Calculated properties

Compound  Space group  Theory  Result
Ga2GeS4  P2  r2SCAN+rVV10, averaged at 300 K  average effective mass of holes 0.57 m_0
ZnCN2  R3m  a calculation of effective masses (r2SCAN on HSE06's structure, without spin-orbit coupling)  average effective mass of holes 1.29 m_0; m*_DOS,e 0.58 m_0; m*_e along the lightest axis 0.46 m_0; largest principal value of the conduction-band effective mass tensor 0.97 m_0; splitting between the lowest and next conduction bands at the conduction band minimum 4.84 eV; hole DOS mass 2.49 m_0
tetragonal bismuth oxide bromide  P4/nmm  a calculation of effective masses (r2SCAN on HSE06+D3's structure, without spin-orbit coupling)  average effective mass of holes 1.04 m_0; m*_DOS,e 0.42 m_0; m*_e along the lightest axis 0.28 m_0; largest principal value of the conduction-band effective mass tensor 0.97 m_0; splitting between the lowest and next conduction bands at the conduction band minimum 0.49 eV; hole DOS mass 3.10 m_0
Ga₂GeTe  I4̄2d  r2SCAN+rVV10, averaged at 300 K  average effective mass of holes 0.31 m_0
α-zirconium nitride chloride  Pmmn  r2SCAN, averaged at 300 K  average effective mass of holes 0.74 m_0
LiTiCoSn  F4̄3m  r2SCAN+rVV10, averaged at 300 K  average effective mass of holes 1.43 m_0
Hg₃As₄O₁₂  P3̄1m  r2SCAN, averaged at 300 K  average effective mass of holes 1.14 m_0
LaGaN₂  I4̄2d  r2SCAN, averaged at 300 K  average effective mass of holes 1.59 m_0
SrFeAsH  P4/nmm  r2SCAN, averaged at 300 K  average effective mass of holes 0.91 m_0
NbSBr₂  C2  r2SCAN+D4, averaged at 300 K  average effective mass of holes 28.23 m_0
GaTeI  Pnnm  a calculation of effective masses (r2SCAN on HSE06+D3's structure, without spin-orbit coupling)  average effective mass of holes 0.86 m_0; m*_DOS,e 1.00 m_0; m*_e along the lightest axis 0.27 m_0; largest principal value of the conduction-band effective mass tensor 1.26 m_0; splitting between the lowest and next conduction bands at the conduction band minimum 0.21 eV; hole DOS mass 1.55 m_0
YOBr (yttrium oxybromide)  C2/m  r2SCAN+D4, averaged at 300 K  average effective mass of holes 1.72 m_0
KAuO₂ (potassium aurate)  Cmcm  r2SCAN, averaged at 300 K  average effective mass of holes 2.67 m_0
Ga2OSe2  Cm  r2SCAN+rVV10, averaged at 300 K  average effective mass of holes 0.65 m_0
Mg₂Sn(CN₂)N₂  P3̄m1  r2SCAN, averaged at 300 K  average effective mass of holes 1.27 m_0
Li6AgBiO6  R-3m  r2SCAN, averaged at 300 K  average effective mass of holes 1.83 m_0
orthorhombic vanadium(V) oxide  Pmmn  r2SCAN+rVV10, averaged at 300 K  average effective mass of holes 2.59 m_0
KCuSn₄Te₅  I4̄  r2SCAN, averaged at 300 K  average effective mass of holes 0.27 m_0
3R-cuprous chromite  -  r2SCAN+U, averaged at 300 K  average effective mass of holes 3.33 m_0
Rb₂AuScI₆  Fm3̄m  r2SCAN+rVV10, averaged at 300 K  average effective mass of holes 0.60 m_0
NaSbClF₅  P1  r2SCAN+rVV10, averaged at 300 K  average effective mass of holes 12.09 m_0
Tl5Se2Cl  I4/mcm  r2SCAN+rVV10, averaged at 300 K  average effective mass of holes 0.24 m_0
NbSCl  R3m  r2SCAN+D4, averaged at 300 K  average effective mass of holes 0.99 m_0
Bi₂InS₄Cl  C2/m  r2SCAN, averaged at 300 K  average effective mass of holes 0.77 m_0
Ga₃Te₄Cl  Cm  r2SCAN+rVV10, averaged at 300 K  average effective mass of holes 0.66 m_0
1T-platinum disulfide  -  r2SCAN+rVV10, averaged at 300 K  average effective mass of holes 0.78 m_0
ferroelectric lithium niobate  R3c  r2SCAN, averaged at 300 K  average effective mass of holes 3.73 m_0
BaSe₃ (barium triselenide)  P4̄2₁m  r2SCAN+rVV10, averaged at 300 K  average effective mass of holes 2.02 m_0
PbHSeBr  C2/m  r2SCAN, averaged at 300 K  average effective mass of holes 0.94 m_0
K2PtCl6-type thallium zirconium chloride  -  r2SCAN+rVV10, averaged at 300 K  average effective mass of holes 1.60 m_0
Mo2B2TeSe5  P3m1  r2SCAN+D4, averaged at 300 K  average effective mass of holes 0.60 m_0
Tl₃VO₄ (thallium(I) orthovanadate)  Imm2  r2SCAN+rVV10, averaged at 300 K  average effective mass of holes 0.89 m_0